Calculated properties

trigonal cuprous hexafluoroantimonate (space group P-31c) was studied in r²SCAN, where its wavelength of the dip in reflectivity equals 460 nm and its reflectance at the dip equals 0.0 %.
tetragonal BaIr2Sn2 (space group P4/nmm) was studied in r²SCAN, where its wavelength of the dip in reflectivity equals 630 nm and its reflectance at the dip equals 49 %.
tetragonal Au5GeSb4 (space group I4/mmm) was studied in r²SCAN, where its wavelength of the dip in reflectivity equals 560 nm and its reflectance at the dip equals 78 %.
InTiSe2 (space group R3m) was studied in r²SCAN, where its wavelength of the dip in reflectivity equals 470 nm and its reflectance at the dip equals 33 %.
Within r²SCAN, ScRu2Sn (space group Fm-3m) is found to have a wavelength of the dip in reflectivity of 480 nm and a reflectance at the dip of 31 %.
Within r²SCAN, hexagonal La2Mg6Ga3 (space group P-62m) is found to have a wavelength of the dip in reflectivity of 470 nm and a reflectance at the dip of 54 %.
Sr2ZnP (space group Amm2) was studied in r²SCAN+rVV10, where its wavelength of the dip in reflectivity equals 400 nm and its reflectance at the dip equals 30 %.
Within r²SCAN, cubic CaCePt4 (space group F-43m) is found to have a wavelength of the dip in reflectivity of 480 nm and a reflectance at the dip of 51 %.
Within r²SCAN, tetragonal thulium nickel borocarbide (space group I4/mmm) is found to have a wavelength of the dip in reflectivity of 490 nm and a reflectance at the dip of 47 %.
Within r²SCAN, cubic TiPtCuZn (space group F-43m) is found to have a wavelength of the dip in reflectivity of 410 nm and a reflectance at the dip of 35 %.
Within r²SCAN, Co5PdS8 (space group F-43m) is found to have a wavelength of the dip in reflectivity of 390 nm and a reflectance at the dip of 38 %.
Hf2MnPd (space group P4/mmm) was studied in r²SCAN, where its wavelength of the dip in reflectivity equals 490 nm and its reflectance at the dip equals 47 %.
rhombohedral Sr3Ag2Al7 (space group R-3m) was studied in r²SCAN, where its wavelength of the dip in reflectivity equals 410 nm and its reflectance at the dip equals 53 %.
tetragonal Sr4Nb3O10 (space group I4/mmm) was studied in r²SCAN, where its wavelength of the dip in reflectivity equals 540 nm and its reflectance at the dip equals 2 %.
Ti2Pd2Cu2InAl (space group P-4m2) was studied in r²SCAN, where its wavelength of the dip in reflectivity equals 520 nm and its reflectance at the dip equals 39 %.
Within r²SCAN, tetragonal SrRuIrGe2 (space group I-4m2) is found to have a wavelength of the dip in reflectivity of 510 nm and a reflectance at the dip of 38 %.